Simulation summary

Formula; Symmetry; System; Theory; Remark; Result
NiRhF₆; R3̄, no. 148; -; r2SCAN+U; -; me* 12.00 m_e
CrTiSi₃C₅; P3m1, no. 156; -1% biaxial strain in the (0001) plane; CHGNet 0.3.0 (machine-learned potential); without LO-TO splitting; highest Γ-point phonon frequency 801 cm-1
PdPt₂B; Imma, no. 74; -; r²SCAN; -; DOS at EF 0.56 per eV per atom
CrSn(BO₃)₂; P1̄, no. 2; -; r2SCAN+U; -; "mh* (5° from a*) 15 m_e; hole effective mass mh* at 13° from [001] 39 m_e"
AuCl; I41/amd; interstitial H, in the growth that favours it most; r2SCAN+rVV10 with HSE06 band edges; -; "formation energy in the +1 charge state with the Fermi level at the valence band maximum 0.99 eV; formation energy in the 0 charge state with the Fermi level at the valence band maximum 1.83 eV; formation energy in the -1 charge state with the Fermi level at the valence band maximum 2.78 eV"
Ni(111) on N-ended TaN(11−21) (ε-TaN structure); -; -; r2SCAN+rVV10; -; "work of separation (WoS) 3.18 J/m^2; work of adhesion (limited to the metal's work of cohesion) 3.18 J/m^2; equilibrium wetting angle θeq 73.2 deg; interfacial distance 1.06 Å"
Tl2CrPaSe4; P2/m; -; r2SCAN+rVV10; -; DOS(EF) (with SOC) 0.32 per eV per atom
ScPd₄Sn; C2/m, no. 12; -; r²SCAN; -; "unscreened plasma energy of the conduction electrons 4.95 eV; lowest bare plasma energy over all polarisations 4.41 eV; solar absorptance of an opaque sample 43 %; fraction of daylight transmitted by a 10-nm-thick film 33 %; spectral extent of optical hyperbolicity 0.00 eV; average interband ε₂ between 800 and 2500 nm 28"